We ran r²SCAN+U on Mg14AlCrO16 [Pmmm] and found that its distance to the convex hull is 114 meV per atom and its mass density is 3.71 g/cm³.

When BaNi2(PO4)2 [R-3] is calculated with r²SCAN+U, the distance to the convex hull is 0.0 meV per atom and the mass density is 4.73 g/cm³.